| crystal | space group | system | theory | remark | ZPL position for hole capture by a center of charge 0 [eV] | lattice relaxation energy for hole capture by the 0 charge state [eV] | mean phonon energy ħω for hole capture at q = 0 [meV] | lower limit of the Huang-Rhys parameter for hole capture at q = 0 | classical barrier for nonradiative hole capture in charge state 0 [eV] | PL band maximum ħω_max for radiative capture of a VBM hole in charge state 0 [eV] |
|---|---|---|---|---|---|---|---|---|---|---|
| SrAgAsO4 | Cmcm, #63 | Mo_{As} | r2SCAN with HSE06 band edges | further charges may be stable | 2.60 | 0.82 | 75 | 11.0 | 0.96 | 1.78 |